Formula & Symmetry & System & Method & Wavenumber of the lowest-lying optical phonon at the Brillouin zone centre (negative if imaginary) [cm^-1] \\
\hline
Ag$_{4}$CuAu$_{3}$Bi$_{4}$ & No. 121 & cell parameters taken from Ag$_{4}$CuAu$_{3}$Sb$_{4}$ & MACE-MPA-0 (machine-learned potential) & 13.64 \\